Simulation summary

BiTa3O9 (P21/m) was studied in r2SCAN+rVV10, where its net magnetic moment equals 0.00 μB/formula unit. Within r2SCAN, Pd2CoSb (I4/mmm) is found to have a net magnetic moment of 0.00 μB/formula unit. Within r2SCAN, CsRb3Lu4O8 (R-3m) is found to have a net magnetic moment of 0.00 μB/formula unit. Within r2SCAN+rVV10, HgTl2Te (P4/mmm) is found to have a net magnetic moment of 0.00 μB/formula unit. Tb3Al2 (P42/mnm) was studied in r2SCAN (remark: 4f moments left out), where its net magnetic moment equals 0.00 μB/formula unit. TaV14W (Cmmm) was studied in r2SCAN, where its net magnetic moment equals 0.00 μB/formula unit. Within r2SCAN+rVV10, Zn2P2Se6 (R-3) is found to have a net magnetic moment of 0.00 μB/formula unit. Within PBE+U, LiMnGeO4 (P21/m) is found to have a net magnetic moment of 0.00 μB/formula unit. Within r2SCAN, SrCrRuP2 (I-4m2) is found to have a net magnetic moment of 0.00 μB/formula unit. K2PbBe2F8 (R-3m) was studied in r2SCAN, where its net magnetic moment equals 0.00 μB/formula unit. Within r2SCAN, RhB (P-6m2) is found to have a net magnetic moment of 0.00 μB/formula unit. ZnTh2HfP2N8 (P1) was studied in PBEsol, where its net magnetic moment equals 0.00 μB/formula unit. Ra2Pd2Au (Cmce) was studied in PBEsol, where its net magnetic moment equals 0.00 μB/formula unit. Ti3MoN4 (Pm-3m) was studied in HSE06, where its net magnetic moment equals 1.11 μB/formula unit. Sc4SiTe3 (P63/mmc) was studied in r2SCAN, where its net magnetic moment equals 0.00 μB/formula unit. ZnNi2Br6 (P-31m) was studied in HLE16 (remark: another spin order may be lower), where its net magnetic moment equals 4.00 μB/formula unit. Tl3Co2Cl8 (C2/m) was studied in r2SCAN+U+rVV10, where its net magnetic moment equals 0.00 μB/formula unit. YZn8Sc15O32 (R-3m) was studied in HSE06, where its net magnetic moment equals 0.00 μB/formula unit. Within LDA, CrTaTe4 (P2/m) (remark: another spin order may be lower) is found to have a net magnetic moment of 2.47 μB/formula unit. Within r2SCAN, Sc5Ru3 (P63/mcm) is found to have a net magnetic moment of 0.00 μB/formula unit. Ba3MnSb2O6 (P-3m1) was studied in r2SCAN+rVV10 (remark: other calculations of this phase find no net moment), where its net magnetic moment equals 4.42 μB/formula unit. Within r2SCAN, La3Ni (Pnma) is found to have a net magnetic moment of 0.37 μB/formula unit. Within HSE06, Cr3Hf2Ta3C8 (P2/m) (remark: another spin order may be lower) is found to have a net magnetic moment of 7.47 μB/formula unit. ThRu2P2 (P3221) was studied in r2SCAN, where its net magnetic moment equals 0.00 μB/formula unit. Within r2SCAN, Zr8Ge2C7 (P-3m1) is found to have a net magnetic moment of 0.00 μB/formula unit. Rb2MnF4 (I4/mmm) was studied in r2SCAN+rVV10, where its net magnetic moment equals 0.00 μB/formula unit. PaCo (Cmcm) was studied in r2SCAN, where its net magnetic moment equals 0.00 μB/formula unit. Sr2MnCu2O5 (Cmmm) was studied in r2SCAN, where its net magnetic moment equals 0.00 μB/formula unit. Fe2PtNi9 (P4/mmm) was studied in PBEsol+SOC (remark: another spin order may be lower), where its net magnetic moment equals 11.40 μB/formula unit. ZrCrRh6C (F-43m) was studied in PBE, where its net magnetic moment equals 2.23 μB/formula unit. Within r2SCAN, RbLiSiF6 (P63mc) is found to have a net magnetic moment of 0.00 μB/formula unit. Within r2SCAN, Ba3SrNb2O9 (P-3m1) is found to have a net magnetic moment of 0.00 μB/formula unit.